DFT results

Rb2YInCl6 (P21/c)
functional: r2SCAN+rVV10
hull distance: 35 meV per atom
cohesive energy E_c: 3.88 eV/atom
D_calc: 3.05 g cm⁻³

Mn3Ga2O8 (C2/m)
functional: r2SCAN+U
average phonon frequency of the Mn atoms: 304 1/cm
average phonon frequency of the Ga atoms: 232 1/cm
average phonon frequency of the O atoms: 477 1/cm

NaCaSiO4H (P2_1), V_{O}, site 2a at 0.29 0.69 0.29
functional: DD-RSH-CAM
remark: further charges may be stable
(2+/0) level relative to the valence band maximum: 4.09 eV
(2+/0) level's depth below the conduction band minimum: 4.68 eV

rhombohedral Sr3V2O8(0001) contacted by cubic PrMg(111)
functional: r2SCAN+rVV10 with HSE06 band edges
remark: this method failed a lab check: a barrier's change between two metals on one substrate; 4f levels left out
n-type SBH: 0.557 eV
p-type SBH: 4.68 eV

Al5Pd4Ir (P4/mmm)
functional: r²SCAN
unscreened Drude plasma energy: 6.54 eV
lowest of the three principal unscreened plasma energies: 6.31 eV
energy of the lowest plasmon mode: 19.20 eV
quasi-static Q_LSPR (−ε_1/ε_2) at 633 nm: 1.1
percentage of solar radiation absorbed by an opaque slab: 32 %
visible light transmittance of a 10 nm film: 59 %

calcite-type GaBO3, valence-band holes
functional: HSE06 with spin–orbit coupling
maximum PF/τ at 300 K: 52 ×10¹⁰ W/(m K² s)
maximum PF/τ at 600 K: 73 ×10¹⁰ W/(m K² s)
maximum PF/τ at 900 K: 77 ×10¹⁰ W/(m K² s)

AgMg2Ca8 (C2/m)
functional: r²SCAN
unscreened Drude plasma energy: 3.28 eV
lowest of the three principal unscreened plasma energies: 3.18 eV
energy of the lowest plasmon mode: 9.23 eV
quasi-static Q_LSPR (−ε_1/ε_2) at 633 nm: 1.6
percentage of solar radiation absorbed by an opaque slab: 27 %
visible light transmittance of a 10 nm film: 59 %

PtRh5Mn6 (Cmmm)
functional: r²SCAN
Mn spin moment magnitude (with SOC): 3.91 μB
Pt spin moment magnitude (with SOC): 0.42 μB

Zn4HgSe5 (R3m)
functional: HSE06+D3
theoretical direct gap E_g^dir: 1.33 eV
theoretical band-gap energy (incl. SOC): 1.20 eV
D_calc: 6.11 g cm⁻³
energy relative to competing phases: 18 meV per atom

Mg3Zn3GeO8 (C2/m)
functional: PBEsol
compression modulus: 153 GPa

CuPtBa6 (R-3)
functional: r²SCAN
plasma frequency: 1.91 eV
v_F,rms: 3.09 ×10⁵ m/s
product of resistivity and mean free path: 43.7 ×10⁻¹⁶ Ω m²
lowest Drude plasma frequency: 1.64 eV
ħω_p (max): 2.37 eV
resistivity–mean free path product along the best axis: 29.5 ×10⁻¹⁶ Ω m²

Mn4Sm2Ba2O11 (Ibam)
functional: r²SCAN
compression modulus: 139 GPa

Ba2GaSn6 (Fm-3m)
functional: r²SCAN
electric field gradient (EFG) V_zz at barium nuclei: 0.00 ×10²¹ V/m²
electric field gradient (EFG) V_zz at gallium nuclei: 0.00 ×10²¹ V/m²
electric field gradient (EFG) V_zz at tin nuclei: 3.29 ×10²¹ V/m²
EFG asymmetry parameter η at the Sn site: 0.00

BaRuO4F (P-1)
functional: r²SCAN
formation enthalpy: -1.90 eV/atom

non-crystalline (Al2O3)0.613(HfO2)0.242(SiO2)0.145
functional: r2SCAN+rVV10
remark: a learned potential made the glass
material density: 4.30 g cm⁻³

Ag6RhBa8 (R-3)
functional: r²SCAN
electric field gradient (EFG) V_zz at rhodium nuclei: 1.60 ×10²¹ V/m²
EFG asymmetry parameter η at the Rh site: 0.00
electric field gradient (EFG) V_zz at silver nuclei: -5.26 ×10²¹ V/m²
EFG asymmetry parameter η at the Ag site: 0.43

Y2FeCrO6 (P21/c), (010) surface, ending in 2 O over Y
functional: r2SCAN+U
perpendicular relaxation of the outermost oxygen atoms away from the slab's central plane: -0.23 Å

PtPdTi2 (P4/mmm)
functional: r²SCAN
formation enthalpy: -0.78 eV/atom

Ga4Pd3NiCa2 (P-4m2)
functional: r²SCAN
ρλ figure of merit along the worst transport axis: 20.0 ×10⁻¹⁶ Ω m²
transport spin polarization: 11 %

InCuPd2 (I4/mmm)
functional: HSE12
wavenumber of the lowest-lying optical phonon at the Brillouin zone centre (negative if imaginary): 120.2 1/cm

GaCdSbO5 (C2/c)
functional: r²SCAN
hull distance: 21 meV per atom
cohesive energy E_c: 4.28 eV/atom
D_calc: 6.37 g cm⁻³
SOC-corrected formation energy: -1.688 eV/atom

GaAgSc (P-6m2), +1.5% uniaxial strain along [1-100], other dimensions held
functional: rSCAN
theoretical energy band gap: 0.00 eV

V2CSe2 (P-3m1)
functional: r2SCAN+rVV10
unscreened Drude plasma energy: 1.89 eV
lowest of the three principal unscreened plasma energies: 0.58 eV
energy of the lowest plasmon mode: 7.85 eV
percentage of solar radiation absorbed by an opaque slab: 52 %
visible light transmittance of a 10 nm film: 23 %
spectral width of the indefinite-permittivity range: 0.00 eV

RuO2/InP(100)
functional: r²SCAN
interfacial energy γ: -2.30 J/m^2